Calculations on CuNbPtS4 (I-4) with DFT (r2SCAN) yield a unit cell volume (Z = 2) of 319.9 Å³.